Within HSE12, the point defect V_Ti^{×} (next to 6 Ti and 8 W) in WTi [Pmmn] (simulation box of 32 atoms) is found to have an average DOS within approximately ±0.4 eV of the Fermi level of 0.735 states/eV per atom.

Au substituting for Pd in LaPd [Pnma] (1 in 16) was studied in optPBE-vdW, where its average DOS within approximately ±0.4 eV of the Fermi level equals 0.778 states/eV per atom.